Calculated properties

Compound & Space group & Theory & Imaginary part of the interband dielectric function at 3 eV & Imaginary part of the interband dielectric function at 5 eV \\
\hline
BaAu3Al2 & Cmcm & r²SCAN & 12 & 5.7 \\